DFT results

1. WSe3 in Im-3, No. 204: DFT (r2SCAN) (remark: without LO-TO splitting) top optical phonon 273 cm-1
2. Sn2SSeTe2 in Pm, No. 6: rVV10 (remark: doubtful: it relaxed to a cell whose proportions differ from the given one's by over 8%; without LO-TO splitting) top optical phonon 219 cm-1